formula; functional; remark; result
cubic potassium zinc fluoride (100)/cubic barium stannate (100); r2SCAN+rVV10 with HSE06 band edges; -; "VBO (KZnF₃ relative to BaSnO₃) -1.85 eV; CBO (KZnF₃ relative to BaSnO₃) 1.94 eV"
P31c Si3N4(10-10) on R-3m RbLaS2(0001); r2SCAN+rVV10 with HSE06 band edges; -; "VBO (Si₃N₄ relative to RbLaS₂) 0.870 eV; CBO (Si₃N₄ relative to RbLaS₂) 3.59 eV"
half-Heusler DyNiSb(100)/hexagonal beryllium oxide (11-20); r2SCAN+rVV10 with HSE06 band edges; 4f levels left out; "VBO (DyNiSb relative to BeO) 5.20 eV; CBO (DyNiSb relative to BeO) -3.96 eV"
orthorhombic AlGaN₂(010) [wurtzite (10-10)]/rhombohedral indium monoselenide (0001); r2SCAN+rVV10 with HSE06 band edges; -; "VBO (AlGaN₂ relative to InSe) -0.89 eV; CBO (AlGaN₂ relative to InSe) 2.38 eV"
trigonal calcium iodide (0001)/hexagonal cadmium selenide (0001)A; r2SCAN+rVV10 with HSE06 band edges; -; "VBO (CaI₂ relative to CdSe) -1.50 eV; CBO (CaI₂ relative to CdSe) 1.33 eV"
monoclinic copper germanium sulfide (010)/cubic SiC₂N₄(110); r2SCAN+rVV10 with HSE06 band edges; -; "VBO (Cu₂GeS₃ relative to SiC₂N₄) 1.74 eV; CBO (Cu₂GeS₃ relative to SiC₂N₄) -2.60 eV"
Pbcn MgNb2O6(100) on P63/mmc WSe2(0001); r2SCAN+rVV10 with HSE06 band edges; -; "VBO (MgNb₂O₆ relative to WSe₂) -1.01 eV; CBO (MgNb₂O₆ relative to WSe₂) 2.75 eV"
cubic aluminum arsenide (110)/cubic Li₂AgSb(110); r2SCAN+rVV10 with HSE06 band edges; -; "VBO (AlAs relative to Li₂AgSb) -1.55 eV; CBO (AlAs relative to Li₂AgSb) -0.23 eV"
trigonal germanium dioxide (10-10)/orthorhombic BaSiN₂(010); r2SCAN+rVV10 with HSE06 band edges; -; "VBO (GeO₂ relative to BaSiN₂) -3.95 eV; CBO (GeO₂ relative to BaSiN₂) -2.65 eV"
monoclinic Bi₂In₄S₉(001)/cubic ceria(110); r2SCAN+rVV10 with HSE06 band edges; -; VBO (Bi₂In₄S₉ relative to CeO₂) 1.75 eV
orthorhombic Sr₃P₄(110)/cubic germanium(100); r2SCAN+rVV10 with HSE06 band edges; -; "VBO (Sr₃P₄ relative to Ge) -0.88 eV; CBO (Sr₃P₄ relative to Ge) -0.05 eV"
tetragonal Na₂HgO₂(110)/cubic cadmium telluride (110); r2SCAN+rVV10 with HSE06 band edges; -; "VBO (Na₂HgO₂ relative to CdTe) -1.25 eV; CBO (Na₂HgO₂ relative to CdTe) 0.247 eV"
orthorhombic strontium pyroniobate (010)/cubic zinc selenide (110); r2SCAN+rVV10 with HSE06 band edges; -; "VBO (Sr₂Nb₂O₇ relative to ZnSe) -2.95 eV; CBO (Sr₂Nb₂O₇ relative to ZnSe) -1.24 eV"
cubic TiPtSn(110)/c-BN(110); r2SCAN+rVV10 with HSE06 band edges; -; "VBO (TiPtSn relative to BN) 2.14 eV; CBO (TiPtSn relative to BN) -2.44 eV"
cubic copper niobium sulfide (110)/tetragonal HgCdTe₂(100) [zincblende (110)]; r2SCAN+rVV10 with HSE06 band edges; -; "VBO (Cu₃NbS₄ relative to HgCdTe₂) -0.489 eV; CBO (Cu₃NbS₄ relative to HgCdTe₂) 1.66 eV"
fluorite thorium dioxide (110)/cubic silicon(100), fit 4; r2SCAN+rVV10 with HSE06 band edges; -; "VBO (ThO₂ relative to Si) -3.70 eV; CBO (ThO₂ relative to Si) 1.21 eV"
cubic indium antimonide (111)A/hexagonal molybdenum disulfide (0001); r2SCAN+rVV10 with HSE06 band edges; -; "VBO (InSb relative to MoS₂) 1.05 eV; CBO (InSb relative to MoS₂) -0.310 eV"
orthorhombic calcium zirconate (010)/hexagonal SrP(10-10), fit 2; r2SCAN+rVV10 with HSE06 band edges; -; "VBO (CaZrO₃ relative to SrP) -3.78 eV; CBO (CaZrO₃ relative to SrP) 0.713 eV"
orthorhombic ZrGeTe₄(010)/tetragonal strontium molybdate (001); r2SCAN+rVV10 with HSE06 band edges; -; "VBO (ZrGeTe₄ relative to SrMoO₄) 3.35 eV; CBO (ZrGeTe₄ relative to SrMoO₄) -1.19 eV"
I-42d MgGeAs2(101) on R-3 MgPdF6(11-20); r2SCAN+rVV10 with HSE06 band edges; -; "VBO (MgGeAs₂ relative to MgPdF₆) 3.14 eV; CBO (MgGeAs₂ relative to MgPdF₆) 0.42 eV"
sodalite-type tetracalcium trialuminate (100)/cubic germanium(100); r2SCAN+rVV10 with HSE06 band edges; -; "VBO (Ca₄Al₆O₁₃ relative to Ge) -3.97 eV; CBO (Ca₄Al₆O₁₃ relative to Ge) 0.95 eV"
tetragonal CdZnTe₂(112) [zincblende (110)]/zircon-type zirconium silicate (110); r2SCAN+rVV10 with HSE06 band edges; -; "VBO (CdZnTe₂ relative to ZrSiO₄) 3.87 eV; CBO (CdZnTe₂ relative to ZrSiO₄) -1.09 eV"
cubic indium phosphide (110)/tetragonal HgCdTe₂(100) [zincblende (110)]; r2SCAN+rVV10 with HSE06 band edges; -; "VBO (InP relative to HgCdTe₂) -0.12 eV; CBO (InP relative to HgCdTe₂) 0.83 eV"
cubic zinc sulfide (110)/antiperovskite potassium auride oxide (110), fit 3; r2SCAN+rVV10 with HSE06 band edges; -; "VBO (ZnS relative to K₃AuO) -2.99 eV; CBO (ZnS relative to K₃AuO) -0.993 eV"